In3La4Mg (R-3m) / r2SCAN+SOC (remark: doubtful: it includes the strain energy of another functional's geometry) / energy of formation: -0.5 eV per atom
Ca6K2O15Si4 (P2/c), H at an interstitial site / r2SCAN with HSE06 band edges / transition level above valence band (+1/-1): 4.25 eV / transition level below conduction band (+1/-1): 2.41 eV
Ba3B2S6 (C2/c) / r2SCAN+rVV10 and r2SCAN / electron Frohlich coupling: 2.75 / electron polaron binding: 79 meV / electron polaron mass: 1.7 m_e / hole Frohlich coupling: 4.09 / hole polaron binding: 118 meV
KNaO3V (C2/c) / r2SCAN+U / theoretical band gap: 1.6 eV
Pd3Bi (Pmma) / AM05 (remark: doubtful: it includes the strain energy of another functional's geometry) / energy of formation: -0.2 eV per atom
GaPPt5 (P4/mmm), mobile electrons / r2SCAN+SOC (remark: The undoped crystal's own electrons and holes change the coefficient by 10 μV/K or more up to 10²¹ per cm³ at 300 K, up to 10²¹ at 600 K and up to 10²¹ at 900 K, and the second set's often at heavier doping and lower temperature too. Those values hang on the overlap, and on giving electrons and holes the same relaxation time. r2SCAN can close a real gap. HSE06 gives these bands no gap) / Seebeck coefficient at 900 K (doping 1e+18 per cm³): -3 μV/K / Seebeck coefficient at 900 K (doping 1e+19 per cm³): -3 μV/K / Seebeck coefficient at 900 K (doping 1e+20 per cm³): -4 μV/K / Seebeck coefficient at 900 K (doping 1e+21 per cm³): -15 μV/K
CuTi2Zn6 (Cmmm) / r2SCAN / elastic constant (C44): 76.3 GPa / elastic constant (C55): 62.7 GPa / elastic constant (C66): 44.4 GPa
CdF6InRb (Imma) / r2SCAN / energy above hull: 56 meV/atom / cohesive energy: 3.79 eV/atom / density: 4.10 g/cm³
argyrodite ClLi6O5P / sX-LDA / theoretical smallest direct gap: 6.772 eV
MoPd5 (P-62m) / EAM (force field) / lowest optical phonon at the zone centre (negative if imaginary): 71.55 cm⁻¹
Co5MgTi4 (P4/mmm) / r2SCAN / shear modulus: 86.2 GPa / Young's modulus: 212 GPa / Poisson ratio: 0.23 / density: 6.30 g/cm³ / hydrostatic bulk modulus: 129 GPa / universal anisotropy index: 0.03
As2CaO6 (P-31m), H at an interstitial site / r2SCAN with HSE06 band edges (remark: further charges may be stable) / transition level above valence band (+1/-1): 4.75 eV / transition level below conduction band (+1/-1): 0.96 eV